First-principles data

trigonal Zr27O49 (P3m1), +1.6% biaxial strain in the (11-20) plane, other dimensions held by r2SCAN (remark: doubtful: the cells may differ in a second way, such as a distortion that only some of them made, so their differences needn't come from the stated change) → mean nearest-neighbour (NN) spacing 2.192 Å, shortest O–X distance (X in the first shell) 2.099 Å, largest O–ligand distance in the first coordination shell 2.630 Å
chalcopyrite CuGaSe2 (I-42d), +2.25% biaxial strain in the (110) plane, other dimensions held by r2SCAN → mean nearest-neighbour (NN) spacing 2.445 Å, shortest Se–X distance (X in the first shell) 2.440 Å, largest Se–ligand distance in the first coordination shell 2.471 Å
Cu8Al, (100) slab, about 8 Å thick ({110} on the underlying cubic axes), with Ni for the outermost Cu by PBEsol → mean nearest-neighbour (NN) spacing 2.390 Å, distance between the outermost atomic planes 5.995 Å, first-neighbor distance from a substitutional site to the film's host atoms 2.362 Å
cubic Co4CuIn (F-43m), spins tetrahedral by PBEsol → mean nearest-neighbour (NN) spacing 2.492 Å